DFT results

We ran PBEsol on tetragonal Zr5AgIn4 (No. 123) and found that its elastic stiffness constant C33 is 149.1 GPa, its elastic stiffness constant C44 is 83.67 GPa, its Voigt-Reuss-Hill Poisson ratio ν_VRH is 0.292, its speed of sound (longitudinal, polycrystalline) is 4.639 km s⁻¹, its transverse sound velocity vt of the polycrystalline aggregate is 2.514 km s⁻¹ and its elastic-constant Debye temperature TD is 303.7 K.
We ran PBEsol on rhombohedral TaNbMo2C3 (No. 160) and found that its elastic stiffness constant C33 is 476.4 GPa, its elastic stiffness constant C44 is 110.4 GPa, its Voigt-Reuss-Hill Poisson ratio ν_VRH is 0.295, its speed of sound (longitudinal, polycrystalline) is 6.800 km s⁻¹, its transverse sound velocity vt of the polycrystalline aggregate is 3.667 km s⁻¹ and its elastic-constant Debye temperature TD is 538.0 K.
We ran PBEsol on SrInBi (P3m1) and found that its elastic stiffness constant C33 is 31.74 GPa, its elastic stiffness constant C44 is 22.69 GPa, its Voigt-Reuss-Hill Poisson ratio ν_VRH is 0.325, its speed of sound (longitudinal, polycrystalline) is 2.683 km s⁻¹, its transverse sound velocity vt of the polycrystalline aggregate is 1.366 km s⁻¹ and its elastic-constant Debye temperature TD is 140.9 K.
We ran r2SCAN on tetragonal NiAuSn4 (No. 123) and found that its elastic stiffness constant C33 is 128.8 GPa, its elastic stiffness constant C44 is 3.80 GPa and its Voigt-Reuss-Hill Poisson ratio ν_VRH is 0.426.
When tetragonal VFe2Rh (No. 139) is calculated with r2SCAN (remark: doubtful), the elastic stiffness constant C33 is 208.8 GPa, the elastic stiffness constant C44 is 67.28 GPa and the maximum local spin moment is 2.908 μ_B.
We ran rVV10 on orthorhombic cesium thiocyanate (CsSCN) (No. 62) and found that its elastic stiffness constant C33 is 35.6 GPa, its elastic stiffness constant C44 is 2.8 GPa and its elastic stiffness constant C66 is 3.8 GPa.
When tetragonal TiNb2B2 (No. 127) is calculated with PBEsol, the elastic stiffness constant C33 is 415.4 GPa, the elastic stiffness constant C44 is 179.9 GPa, the Voigt-Reuss-Hill Poisson ratio ν_VRH is 0.220, the speed of sound (longitudinal, polycrystalline) is 7.976 km s⁻¹, the transverse sound velocity vt of the polycrystalline aggregate is 4.776 km s⁻¹ and the elastic-constant Debye temperature TD is 687.1 K.
When tetragonal MgAl2Se4 (No. 82) is calculated with HSE06, the elastic stiffness constant C33 is 52.53 GPa, the elastic stiffness constant C44 is 30.98 GPa, the Voigt-Reuss-Hill Poisson ratio ν_VRH is 0.262, the speed of sound (longitudinal, polycrystalline) is 4.185 km s⁻¹, the transverse sound velocity vt of the polycrystalline aggregate is 2.375 km s⁻¹ and the elastic-constant Debye temperature TD is 266.6 K.
We ran PBEsol on L12 scandium trialuminide and found that its elastic stiffness constant C33 is 190 GPa, its elastic stiffness constant C44 is 76.4 GPa and its elastic stiffness constant C66 is 76.4 GPa.
We ran PBEsol on rhombohedral BiGaO3 (No. 161) and found that its elastic stiffness constant C33 is 177.8 GPa, its elastic stiffness constant C44 is 44.69 GPa, its Voigt-Reuss-Hill Poisson ratio ν_VRH is 0.325, its speed of sound (longitudinal, polycrystalline) is 4.577 km s⁻¹, its transverse sound velocity vt of the polycrystalline aggregate is 2.330 km s⁻¹ and its elastic-constant Debye temperature TD is 339.1 K.
We ran PBEsol on HfTa3Nb4 (P4/mmm) and found that its elastic stiffness constant C33 is 237.6 GPa, its elastic stiffness constant C44 is 41.31 GPa, its Voigt-Reuss-Hill Poisson ratio ν_VRH is 0.387, its speed of sound (longitudinal, polycrystalline) is 4.316 km s⁻¹, its transverse sound velocity vt of the polycrystalline aggregate is 1.853 km s⁻¹ and its elastic-constant Debye temperature TD is 237.9 K.
We ran LDA on hexagonal CsAcSe2 (No. 194) and found that its elastic stiffness constant C33 is 55.24 GPa, its elastic stiffness constant C44 is 19.56 GPa, its Voigt-Reuss-Hill Poisson ratio ν_VRH is 0.282, its speed of sound (longitudinal, polycrystalline) is 3.156 km s⁻¹, its transverse sound velocity vt of the polycrystalline aggregate is 1.738 km s⁻¹ and its elastic-constant Debye temperature TD is 174.7 K.
We ran r2SCAN on tetragonal Tl2NaInF6 (No. 87) and found that its elastic stiffness constant C33 is 78.76 GPa, its elastic stiffness constant C44 is 7.84 GPa, its Voigt-Reuss-Hill Poisson ratio ν_VRH is 0.357, its speed of sound (longitudinal, polycrystalline) is 3.172 km s⁻¹, its transverse sound velocity vt of the polycrystalline aggregate is 1.494 km s⁻¹ and its elastic-constant Debye temperature TD is 197.8 K.